Simulation summary

compound	space group	method	result	measured
xenotime-type LuO4P	-	r2SCAN meta-GGA	mass density 6.52 g/cm^3; energy relative to competing phases -177 meV/atom; cohesion energy 6.44 eV/atom	density = 6.5 g/cm³ (single crystal, Ce-activated)
Li2O5Si2	#37	r2SCAN+rVV10	mass density 2.48 g/cm^3; energy relative to competing phases 1 meV/atom; cohesion energy 5.87 eV/atom	density = 2.454 g/cm³ (orthorhombic)
tetragonal Cu3S4Sn	-	DFT-LDA	mass density 5.00 g/cm^3; DOS at the Fermi level 0.42 per eV per atom	density = 4.645 g/cm³ (tetragonal, calculated from X-ray cell)
CuMgS3Sc	#186	r2SCAN+rVV10	mass density 3.51 g/cm^3; cohesion energy 4.75 eV/atom	-
BiRhSe	P213	DFT (PBEsol)	mass density 10.48 g/cm^3	density = 10.47 g/cm³ (pyrite type, 298 K, ordered, X-ray density)
Au2HfZn	#225	DFT (PBEsol)	mass density 15.51 g/cm^3; nearest-neighbor distance averaged over all atoms 2.809 Å; lattice parameter a 6.488 Å; ⟨d⟩ from the Zn site to its 8 NNs 2.809 Å	-
CdHSbSr	#156	r2SCAN meta-GGA	mass density 5.56 g/cm^3; energy relative to competing phases 13 meV/atom; cohesion energy 2.60 eV/atom	-
Ge3La2Zn6	#189	DFT (PBE)	mass density 6.83 g/cm^3; energy relative to competing phases -26 meV/atom; cohesion energy 2.85 eV/atom; DOS at the Fermi level 0.12 per eV per atom	-